Formula, Space group, Method, Remark, Result
Mn3O2F4, #5, r²SCAN+U, -, cell volume (Z = 4) 422.6 Å³
tetragonal PbTiO3, P4mm, DFT (PBE), doubtful: it relaxed to a cell whose proportions differ from the given one's by over 8%, volume of the unit cell (5 atoms) 70.06 Å³; volume per atom 14.01 Å³
CdAgY2, #123, DFT (PBEsol), -, cell volume 95.98 Å³; number of formula units Z 1
OsTiSb, #157, DFT (PBEsol), -, unit-cell volume 160.4 Å³; number of atoms in the cell 9
CdCa3, #63, r2SCAN meta-GGA, -, unit cell volume (16 atoms) 581.9 Å³; volume per atom 36.37 Å³
SnGe6C, Pm, PET-MAD-S 1.6 (machine-learned potential), -, unit cell volume 168.5 Å³; number of formula units Z 1
ZrCoH3 (zirconium cobalt hydride), #63, PET-OMat-S (machine-learned potential), -, unit cell volume 158.3 Å³; number of atoms in the cell 20
1T-tin(IV) selenide, #164, rVV10, -, volume of the conventional unit cell (3 atoms) 81.11 Å³
PbSi3C2Ge2, #156, DFT (PBEsol), -, volume of the conventional unit cell 139.4 Å³; number of formula units Z 1
Co2CaO4, #63, r²SCAN+rVV10, -, unit cell volume 261.7 Å³; number of atoms in the cell 28
Ta2LuYO8, #5, r2SCAN meta-GGA, -, cell volume (24 atoms) 289.1 Å³; volume per atom 12.04 Å³
Sr3BAsO3, P63/mmc, DFT (PBEsol), -, unit cell volume 308.5 Å³; number of atoms in the cell 16
Li7Fe6O13, R-3, r²SCAN+U, -, cell volume (hexagonal axes) 696.5 Å³; number of atoms in the cell 78
MnPS3, C2/m, r²SCAN+D3, D3 may have made this false, volume of the unit cell (20 atoms) 405.0 Å³
Cs2InGaSe4, I-42m, MACE-MPA-0 (machine-learned potential), -, unit cell volume 552.0 Å³; number of formula units Z 2
CdZnO2, #123, SevenNet-l3i5 (machine-learned potential), -, unit cell volume 48.61 Å³; number of formula units Z 1